Computed values

compound, symmetry, method, result
TlYbSe2, "P63/mmc, no. 194", r²SCAN, conventional cell volume 224.7 Å³; number of atoms in the cell 8; volume per atom 28.08 Å³
Ca5Zn2Sn, "I4/mcm, no. 140", r²SCAN, conventional cell volume 956.5 Å³; number of atoms in the cell 32
Co6Ni5Te2, P4mm, r²SCAN, conventional cell volume (13 atoms) 170.3 Å³
Ga3SeP2, Immm, PET-OMat-S (machine-learned potential), conventional cell volume (Z = 2) 218.4 Å³; volume per atom 18.20 Å³
Pb4SnSe3Te2, "R-3m, no. 166", r2SCAN+rVV10, "conventional cell volume (hexagonal axes, 30 atoms) 914.7 Å³"
MoRu5Si4, "P4/mmm, no. 123", r²SCAN, conventional cell volume (Z = 1) 127.8 Å³; volume per atom 12.78 Å³
CsGeSb, "P3m1, no. 156", BEEF-vdW, conventional cell volume (Z = 1) 115.4 Å³
ZrIrGa, "P-62m, no. 189", r²SCAN, conventional cell volume 154.4 Å³; number of atoms in the cell 9
PtGeTe, P213, r²SCAN, conventional cell volume (Z = 4) 249.6 Å³
fluorite-type PtAl2, -, HSE, conventional cell volume 205.7 Å³; number of formula units Z 4
FePd4Ag, "Pmmm, no. 47", r²SCAN, conventional cell volume 89.64 Å³; number of atoms in the cell 6; volume per atom 14.94 Å³
La5Ta2O12, C2/m, r2SCAN+D3(BJ)-ATM, conventional cell volume 589.5 Å³; number of formula units Z 2